DFT results

With r²SCAN+U+rVV10, we obtain for triclinic ZnMn3O10 (P-1, triclinic) a formation energy from the elements of -1.4 eV per atom. Calculations on trigonal AgScSe2 (P-3m1, trigonal) with r²SCAN yield a mean longitudinal optical phonon energy of 26 meV. With r²SCAN, we obtain for CaFe2Al (Pmma) a width of the photon-energy range with hyperbolic dispersion of 0.00 eV and a mean ε2 over 800–2500 nm (interband only, no Drude term) of 32. With r²SCAN+rVV10, we obtain for a-Ti-Nb-O (cation ratio Ti:Nb = 88:12) (remark: a learned potential made the glass) a κ_min (Cahill-Pohl, 300 K) of 1.1 W/m-K, a Cahill-Pohl minimum thermal conductivity at high temperature of 1.3 W/m-K, a longitudinal sound velocity vl of 6.03 km/s and a vT of 3.19 km/s. With r²SCAN+rVV10 with HSE06 band edges, we obtain for P63/mmc YSF(0001) on top of P63/mmc Al5C3N(0001) a valence-band offset (YSF minus Al5C3N) of -1.93 eV and a conduction-band offset (YSF minus Al5C3N) of -0.698 eV. Calculations on tetragonal SrRu2SiP (I4mm, tetragonal) with vdW-DF2 yield a DOS within ~0.4 eV of EF of 0.435 states/eV per atom. Calculations on Rb4CeO4 (P-1) with r²SCAN yield an n-type DOS effective mass of 2.4 m0, a conduction band effective density of states Nc at 300 K of 9.3e+19 cm^-3, an energy separation between the two lowest conduction bands of 0.05 eV, a mh of 7.7 m0, a density of states effective mass of holes of 7.8 m0 and an effective DOS Nv (T = 300 K) of 5.4e+20 cm^-3. Calculations on conduction electrons in rhombohedral CdAlSbTe (R3m, rhombohedral) with r²SCAN + SOC yield a thermopower at 900 K for a doping level of 1e+18 cm⁻³ of -528 μV/K, a thermopower at 900 K for a doping level of 1e+19 cm⁻³ of -350 μV/K, a thermopower at 900 K for a doping level of 1e+20 cm⁻³ of -223 μV/K and a thermopower at 900 K for a doping level of 1e+21 cm⁻³ of -116 μV/K. With r²SCAN, we obtain for the (100) facet of tetragonal Nb4O5 (P42/nmc, tetragonal) (terminated by NbO2 over Nb2O, from the bulk band edges) a surface electron affinity χ of 3.9 eV. Calculations on MgSiO3 post-perovskite (Cmcm) (at 300 K) with r²SCAN yield a phononic part of the thermal conductivity for heat flow along the crystallographic a axis of 25 W/m-K, a κph ∥ b of 9.5 W/m-K and a lattice part of the thermal conductivity along c of 16 W/m-K. Experimentally, MgSiO3 (enstatite, Pbca) has a thermal conductivity of 4.47 W/(m K) (293 K) and a thermal conductivity of 4.5 W/(m K) (298 K, average of literature measurements, mostly 20-35 C). With r²SCAN, we obtain for YNi4Pd (F-43m) a formation energy from the elements of -0.3 eV per atom. Calculations on F-43m HoNiSb(100)/I-4 Cu2ZnGeTe4(001) with r²SCAN+rVV10 yield a W_sep of 2.09 J m⁻² and a d_min (film–substrate) of 2.35 Å. With r²SCAN, we obtain for hexagonal Th2ScAl3 (P63/mmc, hexagonal) an EFG Vzz (Th) of 4.64 ×10²¹ V/m², a (Vxx − Vyy)/Vzz at the Th site of 0.00, an abs(CQ) for Th of 349 MHz, a highest zero-field quadrupole resonance frequency of the Th nuclei of 105 MHz, an EFG Vzz (Sc) of 0.46 ×10²¹ V/m² and a (Vxx − Vyy)/Vzz at the Sc site of 0.00. Calculations on orthorhombic Ba4PI3 (Cmmm, orthorhombic) with r²SCAN+rVV10 yield a maximum ρλ over the transport axes of 41.7 ×10⁻¹⁶ Ω m². Calculations on the (10-12) facet of trigonal BaZrV2O8 (P-3m1, trigonal) (terminated by O over O) with r²SCAN yield an energy of filled surface states above the top of the valence band of 0.42 eV and an isotropic surface stress f (tensile positive) of 1.0 N/m. With r²SCAN+rVV10, we obtain for P42/mnm RuO2(100) on C2/m BaBiO3(111) a d_min (film–substrate) of 1.90 Å and an interface dipole Δ of 1.00 eV. With LDA, we obtain for tetragonal FeCo5Au2N2 (I4/mmm, tetragonal) a net spin moment of 0.9 μB per atom. With r²SCAN+rVV10 shifted to the HSE06 gap, we obtain for monoclinic NiGeSe3 (C2/m, monoclinic) a calculated excess of the optical onset over the energy gap of 0.08 eV, a direct absorption edge (α = 10 μm⁻¹) of 2.14 eV, a direct contribution to the absorption coefficient at 589 nm of 6.1 per μm and a η_max of an ideal 0.5 μm thick solar cell (direct transitions only) of 24.5 %. Calculations on Rb2CeSc2Se6 (C2/m) with r²SCAN+rVV10 yield an EFG Vzz (Sc) of 0.167 ×10²¹ V/m², a (Vxx − Vyy)/Vzz at the Sc site of 0.11, an abs(CQ) for Sc of 0.890 MHz and a highest zero-field quadrupole resonance frequency of the Sc nuclei of 0.190 MHz. Calculations on tetragonal MgHfZrZn (P4mm, tetragonal) with r²SCAN (remark: metallic, and in good metals electrons carry most of the heat) yield an electron thermal conductivity ke at 300 K (WF law) of 19 W/m-K, a ratio of bulk modulus to shear modulus of 1.96, a P-wave velocity VP of 4.30 km/s, a transverse speed of sound of 2.37 km/s, an average elastic wave velocity vm of 2.64 km/s, a θD of 289 K and a minimum phonon thermal conductivity of 0.68 W/m-K. With r²SCAN+rVV10, we obtain for monoclinic Sn4SI6 (C2/m, monoclinic) a calculated direct band gap of 1.46 eV and a calculated fundamental gap including spin–orbit effects of 1.26 eV. Calculations on triclinic NH4CuWSe4 (P1, triclinic) with r²SCAN+rVV10 yield an avg. Bader charge (N) of -1.14 e, an avg. Bader charge (H) of 0.48 e, an avg. Bader charge (Cu) of 0.37 e, an avg. Bader charge (W) of 1.41 e and an avg. Bader charge (Se) of -0.64 e. Calculations on hole carriers in tetragonal SrCa2PN (P4/mmm, tetragonal) with r²SCAN + SOC (remark: The undoped crystal's own electrons and holes change the coefficient by 10 μV/K or more up to 10¹⁸ per cm³ at 900 K, and the second set's often at heavier doping and lower temperature too. Those values hang on the gap, and on giving electrons and holes the same relaxation time. r2SCAN usually makes a gap too narrow. HSE06 gives these bands a gap of 1.17 eV) yield a thermopower at 900 K for a doping level of 1e+18 cm⁻³ of 359 μV/K, a thermopower at 900 K for a doping level of 1e+19 cm⁻³ of 375 μV/K, a thermopower at 900 K for a doping level of 1e+20 cm⁻³ of 210 μV/K and a thermopower at 900 K for a doping level of 1e+21 cm⁻³ of 101 μV/K. Calculations on α-manganese(II) molybdate (C2/m, monoclinic) with r²SCAN+U yield a critical temperature for antiferromagnetic order of 14 K, a magnetic ordering temperature in the mean-field approximation of 24 K, a paramagnetic Curie temperature θp of -6.9 K, a magnon band width of 3.8 meV, a maximum magnon velocity of 1.1 km/s and a minimum spin-wave velocity of 0.37 km/s. In experiments on it, the Néel temperature is 13 K (single crystal) and the Curie-Weiss temperature is -31 K (single crystal, Curie-Weiss fit above 30 K). With r²SCAN+rVV10, we obtain for triclinic C26H46O4 (P-1, triclinic) a calculated direct band gap of 3.80 eV. Calculations on Rb(H2S)(SH) (P-1) with r²SCAN+rVV10 shifted to the HSE06 gap yield a static refractive index n(0) of 1.80, an optical dielectric constant of 3.24, a real refractive index (589 nm) of 1.85, a Δn(λ → ∞) of 0.198, a Δn(589 nm) of 0.229 and an Abbe number (νd) of 25. Calculations on trigonal MgHgZnSe3 (P3m1, trigonal) (-3% biaxial strain parallel to (11-20)) with r²SCAN (remark: without LO-TO splitting) yield an ω_max(Γ) of 307 1/cm. With DD-RSH-CAM, we obtain for tetragonal AsH4Br (P4/nmm, tetragonal) a calculated band gap Eg of 6.0 eV. Calculations on monoclinic C2H4Cl2HgN4 (P21/c, monoclinic) with r²SCAN+rVV10 yield a formation energy from the elements of -0.2 eV per atom. Calculations on Ca2AlNbO6 (P21/c) (at 600 K) with r²SCAN yield a 50% thermal conductivity accumulation frequency of 92 1/cm and a 90% thermal conductivity accumulation frequency of 376 1/cm. With r²SCAN+D3(BJ)-ATM, we obtain for KSrRhH6 (F-43m) a calculated smallest direct gap of 3.384 eV. Calculations on rhombohedral LiKO (R3m, rhombohedral) with GGA-PBEsol yield a lowest zone-center optical phonon frequency (negative if imaginary) of 180.5 1/cm, a mean electronic dielectric constant ε∞ of 3.226 and a long-wavelength refractive index n∞ averaged over polarisation directions of 1.796.